{"compound": "Mn3PdPt12", "space_group": "P4/mmm, #123", "method": "DFT (r2SCAN)", "elastic constant (C11) [GPa]": 312, "elastic constant (C12) [GPa]": 194, "elastic constant (C13) [GPa]": 189, "elastic constant (C33) [GPa]": 317, "elastic constant (C44) [GPa]": 106, "elastic constant (C66) [GPa]": 112}
{"compound": "Fe2Ni3Rh", "space_group": "Cmmm", "method": "DFT (r2SCAN)", "elastic constant (C44) [GPa]": 119, "elastic constant (C55) [GPa]": 126, "elastic constant (C66) [GPa]": 136}